{"formula": "RbFrO₄", "sg": "C2/m, #12", "case": "(010)-oriented surface, 6.4 Å slab", "xc": "r²SCAN+D3(BJ)-ATM", "surface formation energy [J m-2]": 0.33}
{"formula": "Ca2Ag3Al5", "sg": "Ibam", "xc": "r²SCAN", "Bader partial charge averaged over Ca sites [e]": 1.40, "Bader partial charge averaged over Ag sites [e]": -1.81, "Bader partial charge averaged over Al sites [e]": 0.52}